First-principles data

GFN1-xTB (tight binding) run on monoclinic Al3Ga3NP3As2 in #6 finished: unit cell volume = 245.0 Å³, number of formula units Z = 1
SevenNet-0 (machine-learned potential) run on trigonal Cu2GaScO4 in #164 finished: unit-cell volume (Z = 1) = 97.94 Å³